{"compound": "Sn3PbGe8", "space_group": "Cm", "method": "GGA-PBEsol", "formation energy [eV per atom]": 0.1}
{"compound": "Cs₄Pa₃US₁₂", "space_group": "No. 229", "system": "at a temperature of 600 K", "method": "r2SCAN+rVV10", "frequency below which heat is carried (50%) [cm-1]": 56, "frequency below which heat is carried (90%) [cm-1]": 123}
{"compound": "calcium tetraborate", "space_group": "No. 31", "system": "Si replacing B (Si_B), Wyckoff position 4b at (0.12, 0.67, 0.49), most favourable chemical potential limit for the defect", "method": "r2SCAN with HSE06 band edges", "formation energy with Fermi level at valence band top (charge +1) [eV]": -2.56, "formation energy with Fermi level at valence band top (charge 0) [eV]": 4.08, "formation energy with Fermi level at valence band top (charge -1) [eV]": 9.60, "formation energy with Fermi level at valence band top (charge -2) [eV]": 17.56, "formation energy with Fermi level at valence band top (charge -3) [eV]": 23.77}
{"compound": "BaSrZrO₄", "space_group": "No. 63", "method": "r²SCAN", "calculated least direct gap [eV]": 3.96}
{"compound": "Na₂MgBr₂Cl₂", "space_group": "No. 55", "system": "(101) surface", "method": "r2SCAN+rVV10", "surface energy [J/m²]": 0.3}
{"compound": "FePt₂Be", "space_group": "No. 123", "method": "r²SCAN", "electrons per atom (filled shells, Fe 3d)": 6.5, "band centre from the Fermi level (filled shells, Fe 3d) [eV]": -3.38, "electrons per atom (filled shells, Pt 5d)": 9.0, "band centre from the Fermi level (filled shells, Pt 5d) [eV]": -3.99}
{"compound": "HfVCN", "space_group": "No. 31", "method": "PET-MAD-S 1.6 (machine-learned potential)", "remark": "without LO-TO splitting", "highest zone-center phonon [cm⁻¹]": 763}
{"compound": "ZnBeTe₂", "space_group": "No. 31", "method": "r2SCAN+rVV10", "field gradient Vzz (Zn) [×10²¹ V/m²]": -0.34, "field gradient's asymmetry (Zn)": 0.93, "quadrupole coupling size (Zn) [MHz]": 0.998, "highest NQR line (Zn) [MHz]": 0.267, "field gradient Vzz (Be) [×10²¹ V/m²]": -0.034, "field gradient's asymmetry (Be)": 0.29}